Calculations on Ti2AuZnSb3 (Cm, #8) with r²SCAN+rVV10 yield a unit-cell volume of 1128 Å³ and a number of atoms in the cell of 56.